Simulation summary

compound, symmetry, functional, magnetic moment [μB per formula unit]
Ti2ZnAl, P4/mmm, DFT (PBEsol), 0.00